When B19 WIr (space group Pmma) is calculated with DFT-PBEsol, the longest W–neighbour distance in the first coordination sphere is 2.787 angstrom.